formula & space group & case & theory & peak relaxation-time-normalized power factor at room temperature [×10¹⁰ W/(m K² s)] & peak relaxation-time-normalized power factor at 600 K [×10¹⁰ W/(m K² s)] & peak relaxation-time-normalized power factor at 900 K [×10¹⁰ W/(m K² s)] \\
\hline
AgGaSeS & Cc & electrons in the conduction band & HSE06 + spin-orbit coupling & 1.6 & 4.3 & 7.7 \\